DFT results

Calculations on rhombohedral Cu2Mg2SrGe2 (R-3m) with r2SCAN meta-GGA yield a hull distance of 16 meV per atom, a cohesive energy of 3.35 eV per atom, a N(EF) of 0.22 per eV per atom, an unenhanced Sommerfeld coefficient γ of 3.64 mJ/(mol K²) and a mass density of 4.95 g/cm3. With r2SCAN meta-GGA, we obtain for tetragonal Al4Ru3Co (I4/mmm) a hull distance of 7 meV per atom, a cohesive energy of 5.42 eV per atom, a N(EF) of 0.60 per eV per atom, an unenhanced Sommerfeld coefficient γ of 11.20 mJ/(mol K²) and a mass density of 7.58 g/cm3. With r2SCAN+U, we obtain for Co(VO)2(PO4)2 (P21/c) a constant-volume heat capacity at 50 K of 26 J/(mol K), a constant-volume heat capacity at 100 K of 90 J/(mol K), a constant-volume heat capacity at 200 K of 189 J/(mol K), a constant-volume heat capacity at 298 K of 246 J/(mol K), a constant-volume heat capacity at 600 K of 326 J/(mol K) and a constant-volume heat capacity at 1000 K of 354 J/(mol K). With r2SCAN meta-GGA, we obtain for Y4W2Zn3C3 (C2/c) a hull distance of 51 meV per atom, a cohesive energy of 5.35 eV per atom, a N(EF) of 0.45 per eV per atom, an unenhanced Sommerfeld coefficient γ of 12.6 mJ/(mol K²), a mass density of 7.63 g/cm3 and a formation energy E_f calculated with spin–orbit coupling (SOC) of -0.375 eV per atom. With PBEsol+DMFT, we obtain for orthorhombic Pt2IrCo2Gd (Imma) an electronic specific-heat coefficient γ of 48.282 mJ/(mol K²). Calculations on Ni5Pt4 (I4/mmm) with r2SCAN meta-GGA yield a hull distance of 24 meV per atom, a cohesive energy of 5.21 eV per atom, a N(EF) of 1.22 per eV per atom, an unenhanced Sommerfeld coefficient γ of 25.92 mJ/(mol K²), a mass density of 15.41 g/cm3 and a formation energy E_f calculated with spin–orbit coupling (SOC) of -0.088 eV per atom. Calculations on MgPt12In3 (P4/mmm) with r2SCAN meta-GGA yield a hull distance of 2 meV per atom, a cohesive energy of 5.30 eV per atom, a N(EF) of 0.80 per eV per atom, an unenhanced Sommerfeld coefficient γ of 30.2 mJ/(mol K²), a mass density of 17.66 g/cm3 and a formation energy E_f calculated with spin–orbit coupling (SOC) of -0.445 eV per atom. With PET-MAD, harmonic, at constant volume, on a structure that the potential relaxed and DFT didn't, we obtain for MnAlSi2 (Cmcm) a harmonic heat capacity at 298 K by a learned potential of 83.6 J/(mol K). Calculations on FeRhPdZn (F-43m) with r2SCAN meta-GGA yield a hull distance of 57 meV per atom, a cohesive energy of 4.28 eV per atom, a N(EF) of 0.65 per eV per atom, an unenhanced Sommerfeld coefficient γ of 6.12 mJ/(mol K²) and a mass density of 10.11 g/cm3. With r2SCAN meta-GGA, we obtain for tetragonal ZnCu5Mg2 (P4/mmm) a hull distance of 81 meV per atom, a cohesive energy of 3.10 eV per atom, a N(EF) of 0.28 per eV per atom, an unenhanced Sommerfeld coefficient γ of 5.28 mJ/(mol K²) and a mass density of 6.77 g/cm3. Calculations on tetragonal RhBaSbF (P4/nmm) with PBEsol+DMFT yield an electronic specific-heat coefficient γ of 4.464 mJ/(mol K²). Calculations on Hf7B4C4 (Immm) with r2SCAN, harmonic, at constant volume yield a lattice specific heat at 298 K in the harmonic approximation (r2SCAN) of 276 J/(mol K). Calculations on co-substituted AuSn4 (Pt on 1/4 Au sites, Sb on 4/16 Sn sites) with r2SCAN meta-GGA (remark: it fails the test of stability) yield a relative formation volume of -0.554 %, an energy of formation ΔEf of -0.112 eV/atom and a decomposition energy (compound minus competing phases) of 0.059 eV/atom. With r2SCAN+rVV10, we obtain for CaAl2Si2-type Mg2BaAs2 a constant-volume heat capacity at 50 K of 37.0 J/(mol K), a constant-volume heat capacity at 100 K of 78.5 J/(mol K), a constant-volume heat capacity at 200 K of 109.0 J/(mol K), a constant-volume heat capacity at 298 K of 117.0 J/(mol K), a constant-volume heat capacity at 600 K of 122.5 J/(mol K) and a constant-volume heat capacity at 1000 K of 124.0 J/(mol K). Calculations on trigonal TiFe3Si2 (P-3m1) with GGA-PBEsol yield an average linear thermal expansion coefficient at 300 K of 7.355 ppm/K, a mode-averaged Grüneisen parameter at T = 300 K of 1.747 and a heat capacity at 300 K under constant pressure of 127.20 J/(mol K). Calculations on monoclinic Au2AgBa8 (C2/m) with r2SCAN meta-GGA yield a hull distance of 66 meV per atom, a cohesive energy of 2.66 eV per atom, a N(EF) of 0.98 per eV per atom, an unenhanced Sommerfeld coefficient γ of 25.5 mJ/(mol K²), a mass density of 5.42 g/cm3 and a formation energy E_f calculated with spin–orbit coupling (SOC) of -0.303 eV per atom.